{"formula": "Y₂Ti₂O₇ (110)/cubic GeTe (110) heterojunction", "xc": "r²SCAN+rVV10 with HSE06 band edges", "valence offset (film less substrate) [eV]": -3.79, "conduction offset (film less substrate) [eV]": 0.43}
{"formula": "I4/mmm Ba4Sb2O(001) on P-4m2 Si3Ge(110) [diamond structure (100)]", "xc": "r²SCAN+rVV10 with HSE06 band edges", "valence offset (film less substrate) [eV]": -0.55, "conduction offset (film less substrate) [eV]": -0.42}
{"formula": "hexagonal MoS₂ (0001)/GaP (110) heterojunction", "xc": "r²SCAN+rVV10 with HSE06 band edges", "valence offset (film less substrate) [eV]": 0.19, "conduction offset (film less substrate) [eV]": -0.57}
{"formula": "MgBr₂ (0001)/BAs (110) heterojunction", "xc": "r²SCAN+rVV10 with HSE06 band edges", "valence offset (film less substrate) [eV]": -2.58, "conduction offset (film less substrate) [eV]": 1.13}
{"formula": "SrAgP (0001)/Xe (111) heterojunction", "xc": "r²SCAN+rVV10 with HSE06 band edges", "valence offset (film less substrate) [eV]": 6.95}
{"formula": "SrBi₂O₄ (100)/c-BN (100) heterojunction, lattice match 2", "xc": "r²SCAN+rVV10 with HSE06 band edges", "valence offset (film less substrate) [eV]": -1.65, "conduction offset (film less substrate) [eV]": -3.91}
{"formula": "KMgF₃ (110)/CuInSe₂ (110) heterojunction", "xc": "r²SCAN+rVV10 with HSE06 band edges", "valence offset (film less substrate) [eV]": -5.44, "conduction offset (film less substrate) [eV]": 3.62}
{"formula": "R-3c AlF3(01-12) on R-3c GaF3(01-12)", "xc": "r²SCAN+rVV10 with HSE06 band edges", "valence offset (film less substrate) [eV]": 0.22, "conduction offset (film less substrate) [eV]": 3.20}